Calculated properties

compound & space group & system & theory & result \\
\hline
wurtzite gallium nitride & #186 & V$_{\mathrm{Ga}}$ defect & HSE06 & transition level ε(2-/3-) measured from the VBM 2.22 eV; transition level ε(2-/3-) measured down from the CBM 0.98 eV \\
Mg8Ir2Pt & Immm & 193Ir Mössbauer spectrum & r2SCAN & isomeric shift of iridium referred to Ir metal 1.07 mm/s \\